First-principles data

[r2SCAN] Cu3NaO4 in Pm-3n, #223: unit cell volume (Z = 2) = 157.8 Å³
[PBE+U] NbGd3O7 in C222_1, #20: unit cell volume = 627.9 Å³, number of atoms in the cell = 44, volume per atom = 14.27 Å³
[MACE-MPA-0 (machine-learned potential)] CoW2Ti in Imm2, #44: unit cell volume = 116.9 Å³, number of atoms in the cell = 8
[r2SCAN+rVV10] LiXe3F12As in P2_1, #4: unit cell volume = 587.9 Å³, number of formula units Z = 2, volume per atom = 17.29 Å³
[r2SCAN] VTi4N5 in C2/m, #12: unit cell volume (20 atoms) = 188.0 Å³
[r2SCAN+U] Pu2RbCl5 in I4/mcm, #140: unit cell volume (Z = 4) = 903.7 Å³
[PBE] tetragonal Ruddlesden-Popper Hf2Sr3O7: unit cell volume (24 atoms) = 360.8 Å³
[r2SCAN+rVV10] AlSc3O in Pm-3m, #221: unit cell volume = 82.95 Å³, number of atoms in the cell = 5, volume per atom = 16.59 Å³
[r2SCAN] AlRhSr2 in R3m, #160: unit cell volume (hexagonal axes, 12 atoms) = 398.8 Å³
[PBEsol] InCo3Sc2 in P6_3/mmc, #194: unit cell volume = 180.0 Å³, number of formula units Z = 2
[MACE-MPA-0 (machine-learned potential)] ZnCdSe2 in Cm, #8: unit cell volume = 429.7 Å³, number of atoms in the cell = 16, volume per atom = 26.86 Å³
[SG4] Hg5PbS2Te4 in P3m1, #156: unit cell volume = 394.0 Å³, number of atoms in the cell = 12, volume per atom = 32.83 Å³
[PET-OMAD-S (machine-learned potential)] CaF2-type NiSi2: unit cell volume = 157.0 Å³, number of formula units Z = 4
[PBEsol] VTaGe in Imma, #74: unit cell volume = 176.8 Å³, number of atoms in the cell = 12
[HSE06] CoRu7W2 in P3m1, #156: unit cell volume = 137.1 Å³, number of atoms in the cell = 10
[r2SCAN] AgAlW2O8 in P2/c: unit cell volume = 276.6 Å³, number of formula units Z = 2